{"formula": "AgCrZrS4", "sg": "Imma", "xc": "DFT-r2SCAN", "remark": "without LO-TO splitting", "top optical phonon [cm⁻¹]": 372}
{"formula": "GaAlNP", "sg": "P222_1", "xc": "PET-OMAD-S (machine-learned potential)", "elastic Debye temperature [K]": 540.6}
{"formula": "Ca2Ag4Zn3Ga", "sg": "P-4m2", "xc": "DFT-r2SCAN", "volume [Å³ per atom]": 20.3}
{"formula": "Rb2Sn2AsBi", "sg": "P3m1", "case": "at the lattice parameters of Rb2Sn2SbBi", "xc": "TPSSh", "remark": "doubtful: the step to a band edge, which was taken from another method's bands, may not hold here", "calculated band gap [eV]": 0.40}
{"formula": "Si(100) covered by CsCl(110), lattice match 4", "xc": "r²SCAN+rVV10", "shortest distance across [Å]": 2.23, "interface dipole [eV]": -2.48}
{"formula": "MgCd", "sg": "Pm-3m", "xc": "r²SCAN+rVV10, from the Fermi surface", "mean plasma frequency [eV]": 8.50}
{"formula": "(101) W4Rh5Zn surface", "sg": "P4/mmm", "case": "8.2 Å thick film", "xc": "SevenNet-l3i5 (machine-learned potential)", "surface energy [J/m²]": 2.30}
{"formula": "YMg2ZrAu4", "sg": "P4/mmm", "xc": "DFT-r2SCAN", "states at the Fermi level per eV per atom of its element (Y 4d)": 0.93, "states at the Fermi level per eV per atom of its element (Zr 4d)": 1.40, "states at the Fermi level per eV per atom of its element (Au 5d)": 0.10}
{"formula": "ThCuPO", "sg": "P4/nmm", "case": "+2% biaxial strain in the (110) plane, other dimensions held", "xc": "DFT-r2SCAN", "mean distance to the nearest neighbour [Å]": 2.419, "shortest distance from P to its first shell of neighbours [Å]": 2.429, "longest distance from P to its first shell of neighbours [Å]": 2.429}
{"formula": "yttrium gallium garnet (Y3Ga5O12)", "sg": "Ia-3d", "case": "interstitial hydrogen", "xc": "DD-RSH-CAM", "transition level above valence band (+1/-1) [eV]": 5.58, "transition level below conduction band (+1/-1) [eV]": 1.21}
{"formula": "NbPd12Al3", "sg": "P4/mmm", "xc": "MS1", "remark": "doubtful: it includes the strain energy of another functional's geometry", "energy of formation [eV per atom]": -0.67}
{"formula": "NpCuNO", "sg": "P4/nmm", "xc": "DFT-PBEsol", "volume [Å³ per atom]": 11.4}
{"formula": "trigonal SiO2(01-11)/AlInP2(100) [zincblende (110)] interface", "xc": "r²SCAN+rVV10 with HSE06 band edges", "valence offset (film less substrate) [eV]": -3.16, "conduction offset (film less substrate) [eV]": 2.52}
{"formula": "YNbN2", "sg": "R-3m", "xc": "DFT-PBEsol", "energy of formation [eV per atom]": -1.55}
{"formula": "Ba2ZnAs2(110) covered by LaVO4(001)", "xc": "r²SCAN+rVV10", "work of separation [J/m²]": 0.62, "shortest distance across [Å]": 2.63, "interface dipole [eV]": 1.57}
{"formula": "Y4Ag2GaAl", "sg": "R-3m", "xc": "DFT-r2SCAN", "states at the Fermi level [per eV per atom]": 0.58}
{"formula": "Sc6MgNi2", "sg": "Immm", "xc": "DFT-r2SCAN", "calculated band gap [eV]": 0.00}
{"formula": "ScIn3 on top of SiGe(001)", "xc": "r²SCAN with HSE06 band edges", "remark": "this method failed its lab check", "electron barrier [eV]": 0.26, "hole barrier [eV]": 0.78}
{"formula": "TlScGeS4", "sg": "P2_1", "xc": "DFT-HSE06", "calculated least direct gap [eV]": 2.60, "calculated band gap with spin-orbit coupling [eV]": 2.55}
{"formula": "MgZn2TeO6", "sg": "C2/c", "case": "at 300 kelvin", "xc": "DFT-r2SCAN", "lattice thermal conductivity (a) [W/(m K)]": 4.2, "lattice thermal conductivity (b) [W/(m K)]": 4.6, "lattice thermal conductivity (c) [W/(m K)]": 3.0}
{"formula": "Y4AsSe3", "sg": "P4/mmm", "case": "spin-orbit: if heavy", "xc": "phonons alone in r²SCAN, at 300 K", "phonon-limited resistivity at 300 K in r2SCAN, with any correction for spin-orbit coupling [μΩ cm]": 30.41, "mean free path of electrons at 300 K in r2SCAN, with any correction for spin-orbit coupling [nm]": 4.7}
{"formula": "rubidium difluorophosphate (RbPO2F2)", "sg": "Pnma", "case": "holes", "xc": "HSE06 + spin-orbit coupling", "remark": "The holes are so heavy that they may hop rather than move in bands, which the calculation assumes", "Seebeck coefficient at 900 K (doping 1e+18 per cm³) [μV/K]": 829, "Seebeck coefficient at 900 K (doping 1e+19 per cm³) [μV/K]": 630, "Seebeck coefficient at 900 K (doping 1e+20 per cm³) [μV/K]": 432, "Seebeck coefficient at 900 K (doping 1e+21 per cm³) [μV/K]": 230}
{"formula": "TaNb2Mo3", "sg": "P2/m", "xc": "DFT-PBEsol", "volume [Å³ per atom]": 16.3}
{"formula": "WMoSi4C6", "sg": "P3m1", "xc": "PBEsol+DMFT", "largest lasting moment of a d shell in the paramagnet [μB]": 0.150, "largest instantaneous moment of a d shell [μB]": 1.751, "mass enhancement of the quasiparticles": 1.059}
{"formula": "LaAu2Al4Ge", "sg": "P4/nmm", "xc": "DFT-r2SCAN", "volume [Å³ per atom]": 19.5}
{"formula": "amorphous Zr54Al23Sc23 oxide", "xc": "r²SCAN+rVV10", "remark": "a learned potential made the glass", "density [g/cm³]": 4.78}
{"formula": "3R-cuprous aluminate", "case": "antisite aluminum on the copper sublattice", "xc": "DFT-HSE06", "transition level above valence band (+2/+1) [eV]": 0.86, "transition level below conduction band (+2/+1) [eV]": 2.63, "transition level above valence band (+1/0) [eV]": 1.65, "transition level below conduction band (+1/0) [eV]": 1.83, "transition level above valence band (0/-1) [eV]": 2.97, "transition level below conduction band (0/-1) [eV]": 0.52}
{"formula": "ZrAgGaAl", "sg": "Pmmm", "xc": "DFT-r2SCAN", "field gradient Vzz (Zr) [×10²¹ V/m²]": -0.86, "field gradient's asymmetry (Zr)": 0.68, "quadrupole coupling size (Zr) [MHz]": 3.67, "highest NQR line (Zr) [MHz]": 1.02, "field gradient Vzz (Ag) [×10²¹ V/m²]": 6.54, "field gradient's asymmetry (Ag)": 0.44}
{"formula": "Bi(0001) on a Ni2B(101) substrate", "xc": "r²SCAN+rVV10", "work of separation [J/m²]": 1.93, "work of adhesion (at most twice the metal's surface energy) [J/m²]": 0.62, "contact angle [degrees]": 0, "spacing [Å]": 1.48}
{"formula": "rhombohedral silver bismuth selenide", "xc": "r²SCAN shifted to the HSE06 gap", "refractive index at long wavelengths": 4.25, "electronic permittivity": 18.1, "refractive index at 589 nm": 6.03, "birefringence at long wavelengths": 0.175, "birefringence at 589 nm": 0.038, "onset of direct absorption at 1 per μm [eV]": 1.40}
{"formula": "TlSbP2S6", "sg": "P2_1", "xc": "r²SCAN+rVV10 shifted to the HSE06 gap", "refractive index at 589 nm (along b)": 2.76, "refractive index at 589 nm (at 20° from a)": 2.88, "refractive index at 589 nm (at 21° from c)": 3.07}
{"formula": "Hf6C3O2N", "sg": "C2/m", "xc": "DFT-r2SCAN", "electrons per atom (filled shells, Hf 5d)": 2.6, "band centre from the Fermi level (filled shells, Hf 5d) [eV]": -4.37, "electrons per atom (filled shells, C 2p)": 3.4, "band centre from the Fermi level (filled shells, C 2p) [eV]": -4.21, "electrons per atom (filled shells, O 2p)": 4.9, "band centre from the Fermi level (filled shells, O 2p) [eV]": -7.07}